First-principles data

- platinum rhodium telluride Pt$_{3}$RhTe$_{8}$ (C2/m): r2SCAN+rVV10 per-atom electron population of the occupied Te(5p) states 4.1, occupied Te 5p band centre relative to E$_{F}$ -3.72 eV